Computed values

Ba2MoO5(010) in Pna21, against: GaAs
functional: band alignment (HSE06, as a correction to r2SCAN+U)
remark: about 1.0 eV more on a face of like energy
barrier for holes from GaAs by HSE06: -0.55 eV
limiting barrier from GaAs by HSE06 at the most stable face: -0.55 eV